Simulation summary

isotropic Eliashberg theory in r²SCAN predicts that ScTi3N4 in R-3m has a superconducting temperature by isotropic Eliashberg theory in r2SCAN of 6.0 K.